[r²SCAN] SnGe4O9 (No. 5): volume of the unit cell (28 atoms) = 358.4 Å³
[r²SCAN] PbHfO3 (I4/mcm): volume of the unit cell = 275.9 Å³, number of atoms in the cell = 20, volume per atom = 13.80 Å³
[rev-vdW-DF2] HfTiSnS6 (No. 8): volume of the unit cell (Z = 2) = 388.9 Å³
[MACE-MPA-0 (machine-learned potential)] LaFeN2 (No. 152): volume of the unit cell = 168.3 Å³, number of atoms in the cell = 12, volume per atom = 14.02 Å³
[r2SCAN+rVV10] Cs6Au3H2Br (C2/m): volume of the unit cell = 988.3 Å³, number of formula units Z = 2, volume per atom = 41.18 Å³
[MS-B86bl] ordered Ta0.5Nb0.5N (No. 164): volume of the unit cell (4 atoms) = 43.14 Å³, volume per atom = 10.79 Å³
[PET-OMAD-S+D3(BJ) (machine-learned potential)] BaBi2O4 (No. 12): volume of the unit cell = 490.5 Å³, number of formula units Z = 4
[rigid-ion Morse (force field)] Zn2SiO4 (Fd-3m): volume of the unit cell (Z = 8) = 525.2 Å³, volume per atom = 9.379 Å³
[r²SCAN] MgLaSn (No. 194): volume of the unit cell (Z = 2) = 167.3 Å³
[r2SCAN+rVV10] CsLiInBr3 (No. 11): volume of the unit cell (12 atoms) = 457.3 Å³
[GGA-PBEsol] Li3P (trilithium phosphide) (No. 191): volume of the unit cell (Z = 1) = 77.70 Å³, volume per atom = 19.42 Å³
[GGA-PBE] ZrCr6Ga6 (Immm): volume of the unit cell = 373.9 Å³, number of atoms in the cell = 26
[HSE06] PtBiSn6 (No. 148): volume of the unit cell (hexagonal axes, Z = 3) = 651.7 Å³
[r²SCAN] NaBC (No. 187): volume of the unit cell (3 atoms) = 28.40 Å³, volume per atom = 9.465 Å³
[r2SCAN+rVV10] SrSc2Se4 (No. 63): volume of the unit cell = 685.7 Å³, number of formula units Z = 4
[HSE06] alpha-GeTe (R3m): volume of the unit cell (hexagonal axes) = 164.5 Å³, number of formula units Z = 3